Calculated properties

Within r2SCAN, ordered Ba₀.₅Sr₀.₅CuP (P3̄m1) is found to have a fraction of incident sunlight absorbed by an opaque specimen of 65 %, a luminous transmittance of a 10 nm thick film of 34 %, a hyperbolic bandwidth of 0.13 eV and an average imaginary part of the interband relative permittivity (800–2500 nm) of 1.1.
quadruple perovskite CaCu₃Fe₄O₁₂ (Im3̄) was studied in r²SCAN+U, where its fraction of incident sunlight absorbed by an opaque specimen equals 68 %, its luminous transmittance of a 10 nm thick film equals 55 % and its average imaginary part of the interband relative permittivity (800–2500 nm) equals 10.
Within r2SCAN, SrCa₂GeO (P4/mmm) is found to have a fraction of incident sunlight absorbed by an opaque specimen of 65 %, a luminous transmittance of a 10 nm thick film of 42 %, a hyperbolic bandwidth of 0.00 eV and an average imaginary part of the interband relative permittivity (800–2500 nm) of 7.0.
Within r2SCAN, Sr₂CoPtN (P4/mmm) is found to have a fraction of incident sunlight absorbed by an opaque specimen of 54 %, a luminous transmittance of a 10 nm thick film of 31 %, a hyperbolic bandwidth of 0.00 eV and an average imaginary part of the interband relative permittivity (800–2500 nm) of 18.
Sn₃Te₂S (C2/c) was studied in r²SCAN+rVV10, where its fraction of incident sunlight absorbed by an opaque specimen equals 37 %, its luminous transmittance of a 10 nm thick film equals 9 %, its hyperbolic bandwidth equals 0.00 eV and its average imaginary part of the interband relative permittivity (800–2500 nm) equals 28.
LaCoC₂ (P4₁) was studied in r2SCAN, where its fraction of incident sunlight absorbed by an opaque specimen equals 54 %, its luminous transmittance of a 10 nm thick film equals 27 %, its hyperbolic bandwidth equals 0.00 eV and its average imaginary part of the interband relative permittivity (800–2500 nm) equals 15.
Hf₂Ir₃Al₉ (Cmcm) was studied in r2SCAN, where its fraction of incident sunlight absorbed by an opaque specimen equals 48 %, its luminous transmittance of a 10 nm thick film equals 17 %, its hyperbolic bandwidth equals 0.00 eV and its average imaginary part of the interband relative permittivity (800–2500 nm) equals 18.
BC8 elemental silicon was studied in r2SCAN, where its fraction of incident sunlight absorbed by an opaque specimen equals 55 %, its luminous transmittance of a 10 nm thick film equals 25 % and its average imaginary part of the interband relative permittivity (800–2500 nm) equals 2.1.
CsTaNiS₃ (P2₁/m) was studied in r2SCAN, where its fraction of incident sunlight absorbed by an opaque specimen equals 72 %, its luminous transmittance of a 10 nm thick film equals 55 %, its hyperbolic bandwidth equals 0.26 eV and its average imaginary part of the interband relative permittivity (800–2500 nm) equals 4.2.
SrAl₂Ge₂ (P3̄m1) was studied in r2SCAN, where its fraction of incident sunlight absorbed by an opaque specimen equals 58 %, its luminous transmittance of a 10 nm thick film equals 28 %, its hyperbolic bandwidth equals 0.00 eV and its average imaginary part of the interband relative permittivity (800–2500 nm) equals 1.2.
Within r²SCAN+rVV10, BaSn₂Sb₂ (R3̄m) is found to have a fraction of incident sunlight absorbed by an opaque specimen of 57 %, a luminous transmittance of a 10 nm thick film of 25 %, a hyperbolic bandwidth of 0.00 eV and an average imaginary part of the interband relative permittivity (800–2500 nm) of 3.8.